Simulation summary

B2SeS2 (space group I41md) | r²SCAN | B/G ratio: 1.15 | longitudinal sound velocity: 6.94 km s⁻¹ | shear-wave speed c$_{s}$: 4.41 km s⁻¹ | Debye velocity: 4.85 km s⁻¹ | θ$_{Debye}$: 574 K | minimum lattice contribution to the thermal conductivity: 1.4 W/m-K
rhombohedral RbGdTeS (space group R3m) | r2SCAN+rVV10 | theoretical smallest direct band-gap energy E$_{g}$,dir: 1.64 eV | theoretical fundamental gap including spin–orbit effects: 1.42 eV
rhombohedral Zr$_{3}$NbSe$_{8}$ (space group R$\bar{3}$m) | r2SCAN+rVV10 | bulk elastic modulus: 33 GPa
orthorhombic potassium monophosphide (KP) (space group P2$_{1}$2$_{1}$2$_{1}$), at 300 K | r2SCAN+rVV10 | phonon frequency below which 50% of the heat is carried: 45 1/cm | phonon frequency below which 90% of the heat is carried: 144 1/cm
rhombohedral LuBi(BO$_{3}$)$_{2}$ (space group R$\bar{3}$), substitutional nickel impurity at the lutetium site | r2SCAN with HSE06 band edges | zero-phonon energy for hole capture at a centre of charge -3: 4.04 eV | reorganization energy for hole capture by the q = -3 defect: 1.01 eV | luminescence band maximum for radiative capture of a hole by the defect with charge -3: 3.03 eV | emission linewidth at 300 K for hole capture by the -3 charge state: 0.60 eV
orthorhombic BaCu$_{2}$TiS$_{4}$ (space group I222) | r²SCAN | density: 3.96 g/cm³
Eu2ZnVO2S2 (space group P3m1) | r²SCAN | V/N: 18.5 Å³/atom
Sm3GaC (space group Pm-3m) | r2SCAN + SOC (remark: The undoped crystal's own electrons and holes change the coefficient by 10 μV/K or more up to 10²⁰ per cm³ at 300 K, up to 10²¹ at 600 K and up to 10²¹ at 900 K, and the second set's often at heavier doping and lower temperature too. Those values hang on the overlap, and on giving electrons and holes the same relaxation time. r2SCAN can close a real gap) | intrinsic carrier concentration at 300 K: 2.6e+20 cm⁻³ | intrinsic carrier concentration at 600 K: 4.4e+20 cm⁻³ | intrinsic carrier concentration at 900 K: 6.9e+20 cm⁻³
tetragonal YIn(PO$_{4}$)$_{2}$ (space group I$\bar{4}$m2), conduction electrons | r2SCAN + SOC | absolute Seebeck coefficient S(T = 600 K) at doping level N = 1e+18 cm⁻³: -506 uV/K | absolute Seebeck coefficient S(T = 600 K) at doping level N = 1e+19 cm⁻³: -310 uV/K | absolute Seebeck coefficient S(T = 600 K) at doping level N = 1e+20 cm⁻³: -135 uV/K
BaRuO3 (space group P3m1) | r2SCAN and PBEsol+U | electronic part of the relative permittivity (ε$_{el}$): 9.05 | ε$_{0}$ − ε$_{∞}$: 20.4 | refractive index (RI): 3.01 | Δn: 1.920 | reflectivity below the band gap: 0.251 | high-frequency polarizability α$_{∞}$: 12.7 Å³ per formula unit
triclinic V$_{2}$O$_{3}$F$_{3}$ (space group P1) | r2SCAN+U | B/G ratio: 0.70 | longitudinal sound velocity: 5.25 km s⁻¹ | shear-wave speed c$_{s}$: 3.68 km s⁻¹ | Debye velocity: 3.99 km s⁻¹ | θ$_{Debye}$: 514 K | minimum lattice contribution to the thermal conductivity: 1.3 W/m-K
orthorhombic CaIr$_{2}$O$_{6}$ (space group Pnma) | r²SCAN | minimum Ir–O interatomic distance: 1.93 Å | minimum Ca–O interatomic distance: 2.36 Å